Simulation summary

According to r2SCAN, AcFeNiGe₂ (I4̄m2) has a volume of 19.0 Å³/atom.
According to r2SCAN, Ba₅Mg (P4/mmm) has a site moments (Mg) of 0.14 μB.